* Ca2Sr2N3 [C2/m, monoclinic]: DFT (r2SCAN) cell volume V (14 atoms) 290.8 Å³, volume per atom 20.77 Å³
* AlCl3 [C2/m, monoclinic]: PET-OMAD-S+D3(BJ) (machine-learned potential) unit cell volume 337.7 Å³, number of atoms in the cell 16
* C12H8O4 [P-1]: r2SCAN+rVV10 conventional cell volume (Z = 2) 502.6 Å³
* WTiN [P3m1, trigonal]: DFT-PBEsol unit cell volume 35.83 Å³, number of formula units Z 1
* LaAt3 [Cmcm, orthorhombic]: PET-MAD-S 1.6+D3(BJ) (machine-learned potential) unit cell volume (Z = 4) 661.6 Å³
* Mn2W [C2/m]: DFT (r2SCAN) (remark: doubtful) cell volume V (12 atoms) 160.5 Å³
* V3Ge [Cmcm, orthorhombic]: HISS+SOC unit cell volume (Z = 4) 208.5 Å³, volume per atom 13.03 Å³
* AuHg2RbCl8 [P-1, triclinic]: r2SCAN+rVV10 unit cell volume 354.6 Å³, number of atoms in the cell 12